Formula  Space group  Method  V/N [Å^3/atom]
Ca(AsF$_{3}$)(AsF$_{6}$)$_{2}$  P2$_{1}$2$_{1}$2$_{1}$  r²SCAN  15.0
La3Ru2Sn3  C2/m  r²SCAN  26.1
Ca$_{2}$CuS$_{3}$  Immm  SevenNet-l3i5 (machine-learned potential)  21.2
ordered LaNiGe$_{0.5}$Si$_{0.5}$  P$\bar{6}$m2  SG4  20.2